- Ti2NiAg2S6 in P-31m: r²SCAN per-atom electron population of the occupied S(3p) states 4.7, S 3p-band center vs. VBM (occupied states) -3.22 eV
- UYCsSe5 in Cmcm: r2SCAN+rVV10 per-atom electron population of the occupied Cs(5p) states 6.0, Cs 5p-band center vs. VBM (occupied states) -8.54 eV, per-atom electron population of the occupied Y(4d) states 1.8, per-atom electron population of the occupied U(6d) states 2.4, per-atom electron population of the occupied U(5f) states 2.9, U 5f-band center vs. VBM (occupied states) -0.71 eV
- InAsS3 in Cmc21: r2SCAN+rVV10 per-atom electron population of the occupied S(3p) states 4.5, S 3p-band center vs. VBM (occupied states) -2.92 eV
- GaCa2GeN in P21/m: r²SCAN per-atom electron population of the occupied Ge(4p) states 3.6, Ge 4p-band center vs. VBM (occupied states) -2.26 eV, per-atom electron population of the occupied N(2p) states 4.6, N 2p-band center vs. VBM (occupied states) -3.07 eV
- ordered ReTe0.5SeS0.5 in P-1: r2SCAN+rVV10 per-atom electron population of the occupied Re(5d) states 5.7, Re 5d-band center vs. VBM (occupied states) -3.13 eV, per-atom electron population of the occupied Te(5s) states 1.8, Te 5s-band center vs. VBM (occupied states) -11.39 eV, per-atom electron population of the occupied Te(5p) states 4.0, Te 5p-band center vs. VBM (occupied states) -3.20 eV
- AgAsF7 in Pnma: r²SCAN per-atom electron population of the occupied F(2p) states 5.5, F 2p-band center vs. VBM (occupied states) -2.93 eV
- Pt5CaSi3 in Cmcm: r²SCAN per-atom electron population of the occupied Pt(5d) states 9.0, mean energy of the filled platinum 5d states measured from the Fermi level -4.06 eV, per-atom electron population of the occupied Si(3p) states 2.9, mean energy of the filled silicon 3p states measured from the Fermi level -4.58 eV
- Au4Pd7Hf in P-1: r²SCAN per-atom electron population of the occupied Hf(5d) states 2.6, mean energy of the filled hafnium 5d states measured from the Fermi level -3.56 eV, per-atom electron population of the occupied Pd(4d) states 9.4, mean energy of the filled palladium 4d states measured from the Fermi level -2.65 eV, per-atom electron population of the occupied Au(5d) states 9.7, mean energy of the filled gold 5d states measured from the Fermi level -4.41 eV
- ScNiSn in P-62m: r²SCAN per-atom electron population of the occupied Sc(3d) states 1.9, mean energy of the filled scandium 3d states measured from the Fermi level -2.17 eV, per-atom electron population of the occupied Ni(3d) states 8.9, mean energy of the filled nickel 3d states measured from the Fermi level -2.09 eV, per-atom electron population of the occupied Sn(5s) states 1.4, mean energy of the filled tin 5s states measured from the Fermi level -8.20 eV
- Ga3RhCo2Hf3 in P-62m: r²SCAN per-atom electron population of the occupied Hf(5d) states 3.1, mean energy of the filled hafnium 5d states measured from the Fermi level -2.48 eV, per-atom electron population of the occupied Co(3d) states 7.8, mean energy of the filled cobalt 3d states measured from the Fermi level -1.95 eV, per-atom electron population of the occupied Rh(4d) states 8.3, mean energy of the filled rhodium 4d states measured from the Fermi level -2.93 eV
- InTi2ZrN in P4/mmm: r²SCAN per-atom electron population of the occupied In(5p) states 2.6, mean energy of the filled indium 5p states measured from the Fermi level -2.58 eV, per-atom electron population of the occupied N(2p) states 4.1, mean energy of the filled nitrogen 2p states measured from the Fermi level -5.26 eV
- Mg8Ni4B in Fd-3m: r²SCAN per-atom electron population of the occupied Ni(3d) states 9.1, mean energy of the filled nickel 3d states measured from the Fermi level -1.84 eV, per-atom electron population of the occupied B(2p) states 3.1, mean energy of the filled boron 2p states measured from the Fermi level -4.05 eV
- CuLaBaSi3 in Fmmm: r²SCAN per-atom electron population of the occupied Ba(5p) states 6.0, mean energy of the filled barium 5p states measured from the Fermi level -13.17 eV, per-atom electron population of the occupied La(5d) states 2.2, mean energy of the filled lanthanum 5d states measured from the Fermi level -2.02 eV, per-atom electron population of the occupied La(4f) states 0.1, mean energy of the filled lanthanum 4f states measured from the Fermi level -1.85 eV
- Th2SbN2 in I4/mmm: r²SCAN per-atom electron population of the occupied Sb(5p) states 3.7, mean energy of the filled antimony 5p states measured from the Fermi level -1.45 eV, per-atom electron population of the occupied N(2p) states 3.8, mean energy of the filled nitrogen 2p states measured from the Fermi level -2.57 eV
- Au2AgPd in P4/mmm: r²SCAN per-atom electron population of the occupied Pd(4d) states 9.5, mean energy of the filled palladium 4d states measured from the Fermi level -2.04 eV, per-atom electron population of the occupied Ag(4d) states 9.9, mean energy of the filled silver 4d states measured from the Fermi level -4.37 eV, per-atom electron population of the occupied Au(5d) states 9.8, mean energy of the filled gold 5d states measured from the Fermi level -4.12 eV
- K2HfI6O18 in R-3: r²SCAN per-atom electron population of the occupied K(3p) states 6.0, K 3p-band center vs. VBM (occupied states) -10.92 eV, per-atom electron population of the occupied Hf(5d) states 1.7, Hf 5d-band center vs. VBM (occupied states) -3.68 eV, per-atom electron population of the occupied I(5p) states 2.2, I 5p-band center vs. VBM (occupied states) -5.00 eV
- Li2RuO3 (lithium ruthenate) in C2/m: r²SCAN per-atom electron population of the occupied Ru(4d) states 6.0, mean energy of the filled ruthenium 4d states measured from the Fermi level -4.12 eV, per-atom electron population of the occupied O(2p) states 5.0, mean energy of the filled oxygen 2p states measured from the Fermi level -4.41 eV
- BiCu(PO4)2 in P21/m: r2SCAN+U per-atom electron population of the occupied P(3p) states 1.0, mean energy of the filled phosphorus 3p states measured from the Fermi level -5.49 eV, per-atom electron population of the occupied O(2p) states 5.0, mean energy of the filled oxygen 2p states measured from the Fermi level -3.39 eV
- La4Cu6MnS10 in P-1: r²SCAN per-atom electron population of the occupied La(5d) states 1.8, per-atom electron population of the occupied La(4f) states 0.2, La 4f-band center vs. VBM (occupied states) -1.93 eV, per-atom electron population of the occupied Cu(3d) states 9.7, Cu 3d-band center vs. VBM (occupied states) -2.04 eV, per-atom electron population of the occupied Mn(3d) states 5.3
- ZnEu2Si2O7 in P-421m: r²SCAN per-atom electron population of the occupied Eu(5d) states 0.7, mean energy of the filled europium 5d states measured from the Fermi level -6.97 eV, per-atom electron population of the occupied Eu(4f) states 7.0, per-atom electron population of the occupied Zn(3d) states 9.9, mean energy of the filled zinc 3d states measured from the Fermi level -8.20 eV
- In9Cu4Ca11 in Cmmm: r²SCAN per-atom electron population of the occupied Cu(3d) states 9.8, mean energy of the filled copper 3d states measured from the Fermi level -2.96 eV, per-atom electron population of the occupied In(5s) states 1.5, mean energy of the filled indium 5s states measured from the Fermi level -5.30 eV, per-atom electron population of the occupied In(5p) states 2.9, mean energy of the filled indium 5p states measured from the Fermi level -1.66 eV
- Sc4PtSe2S in P2/m: r²SCAN per-atom electron population of the occupied S(3p) states 4.8, mean energy of the filled sulfur 3p states measured from the Fermi level -5.24 eV
- Cs2TlZrOF5 in I4mm: r²SCAN per-atom electron population of the occupied Cs(5p) states 5.9, Cs 5p-band center vs. VBM (occupied states) -7.23 eV, per-atom electron population of the occupied Tl(6s) states 1.8, Tl 6s-band center vs. VBM (occupied states) -2.63 eV, per-atom electron population of the occupied Tl(6p) states 0.5, Tl 6p-band center vs. VBM (occupied states) -3.81 eV
- Co3TaSc2 in Cmmm: r²SCAN per-atom electron population of the occupied Sc(3d) states 2.0, mean energy of the filled scandium 3d states measured from the Fermi level -2.04 eV, per-atom electron population of the occupied Ta(5d) states 4.1, mean energy of the filled tantalum 5d states measured from the Fermi level -2.76 eV, per-atom electron population of the occupied Co(3d) states 7.8, mean energy of the filled cobalt 3d states measured from the Fermi level -2.22 eV
- BaTaVO6 in P3: r²SCAN per-atom electron population of the occupied Ba(5p) states 5.9, Ba 5p-band center vs. VBM (occupied states) -9.92 eV, per-atom electron population of the occupied Ta(5d) states 2.4, Ta 5d-band center vs. VBM (occupied states) -3.22 eV, per-atom electron population of the occupied V(3d) states 2.8, V 3d-band center vs. VBM (occupied states) -3.36 eV
- Sm2GeB2O8 in Pbcn: r²SCAN per-atom electron population of the occupied Sm(5d) states 1.1, Sm 5d-band center vs. VBM (occupied states) -2.51 eV, per-atom electron population of the occupied Ge(4s) states 0.6, Ge 4s-band center vs. VBM (occupied states) -7.10 eV, per-atom electron population of the occupied Ge(4p) states 1.0, Ge 4p-band center vs. VBM (occupied states) -3.93 eV
- CoTl6Cl8 in R-3m: r2SCAN+U+rVV10 per-atom electron population of the occupied Tl(6s) states 1.9, Tl 6s-band center vs. VBM (occupied states) -3.56 eV, per-atom electron population of the occupied Tl(6p) states 0.8, per-atom electron population of the occupied Co(3d) states 7.2, Co 3d-band center vs. VBM (occupied states) -3.61 eV, per-atom electron population of the occupied Cl(3p) states 5.5
- Mg3HfPd4 in I4/mmm: r²SCAN per-atom electron population of the occupied Hf(5d) states 3.0, mean energy of the filled hafnium 5d states measured from the Fermi level -2.99 eV, per-atom electron population of the occupied Pd(4d) states 9.5, mean energy of the filled palladium 4d states measured from the Fermi level -3.51 eV
- Sc6SiAs2S3 in C2/m: r²SCAN per-atom electron population of the occupied Sc(3d) states 1.9, mean energy of the filled scandium 3d states measured from the Fermi level -3.22 eV, per-atom electron population of the occupied Si(3p) states 3.4, mean energy of the filled silicon 3p states measured from the Fermi level -2.11 eV, per-atom electron population of the occupied As(4s) states 1.6, mean energy of the filled arsenic 4s states measured from the Fermi level -11.52 eV
- ZnAg7Mg2Sb2 in Cmmm: r²SCAN per-atom electron population of the occupied Sb(5p) states 4.4, mean energy of the filled antimony 5p states measured from the Fermi level -2.93 eV
- Ca3Be2(HPO4)2(PO4)2·4H2O in P21/c: r²SCAN per-atom electron population of the occupied H(1s) states 0.4, H 1s-band center vs. VBM (occupied states) -6.79 eV, per-atom electron population of the occupied P(3p) states 1.1, P 3p-band center vs. VBM (occupied states) -4.99 eV, per-atom electron population of the occupied O(2p) states 5.1, O 2p-band center vs. VBM (occupied states) -2.92 eV
- La2MnPt7P3 in I-4m2: r²SCAN per-atom electron population of the occupied Pt(5d) states 8.9, mean energy of the filled platinum 5d states measured from the Fermi level -3.79 eV, per-atom electron population of the occupied P(3p) states 3.6, mean energy of the filled phosphorus 3p states measured from the Fermi level -4.99 eV